First-principles data

alpha-germanium monosulfide / r2SCAN+rVV10 / lattice thermal conductivity along a at 300 K by the Boltzmann equation in r2SCAN 1.90 W/(m K) / lattice thermal conductivity along b at 300 K by the Boltzmann equation in r2SCAN 11.03 W/(m K) / lattice thermal conductivity along c at 300 K by the Boltzmann equation in r2SCAN 4.26 W/(m K) / free path beyond which half of the heat is carried at 300 K by the Boltzmann equation in r2SCAN 24.4 nm / mean lattice thermal conductivity with one isotope of each element at 300 K by the Boltzmann equation in r2SCAN 6.04 W/(m K) / share of the heat-carrying phonons' scattering that is by four-phonon collisions at 300 K by the Boltzmann equation in r2SCAN 8.0 %; vs expt.: thermal conductivity = 2 W/(m K) (single crystal, 298 K, approximate)
Mg2Au5Al [Pbam, #55] / r2SCAN / electrons per atom (filled shells, Au 5d) 9.7 / band centre from the Fermi level (filled shells, Au 5d) -5.16 eV / electrons per atom (filled shells, Al 3p) 2.8 / band centre from the Fermi level (filled shells, Al 3p) -4.45 eV